Task: estimate the GFN1-xTB (tight binding) result for tetragonal GaAlP2 (#115).
Answer: volume of the conventional unit cell (4 atoms) 87.69 Å³

Q: What does r2SCAN meta-GGA give for orthorhombic RuNb3 (#63)?
A: The volume of the conventional unit cell (16 atoms) is 267.4 Å³.

Q: What does r2SCAN+D3(BJ)-ATM give for Ba2GaTaO6 (Fm-3m)?
A: The volume of the conventional unit cell (40 atoms) is 521.1 Å³ and the volume per atom is 13.03 Å³.

Q: What does r2SCAN meta-GGA give for HfCd8Zn7Si16P32 (I-4)?
A: The volume of the conventional unit cell (Z = 2) is 2591 Å³ and the volume per atom is 20.24 Å³.

Q: What does r2SCAN meta-GGA give for Ba3MoO6 (R-3)?
A: The volume of the conventional unit cell (hexagonal axes) is 1103 Å³ and the number of formula units Z is 6.

Task: estimate the r2SCAN+rVV10 result for PrZrGe (I4/mmm).
Answer: volume of the conventional unit cell 299.3 Å³ and number of formula units Z 4

Task: estimate the modified Tersoff (force field) result for monoclinic Si (#12).
Answer: volume of the conventional unit cell (16 atoms) 335.2 Å³

Task: estimate the r2SCAN+rVV10 result for tetragonal RhV3H (#131).
Answer: volume of the conventional unit cell (Z = 2) 111.3 Å³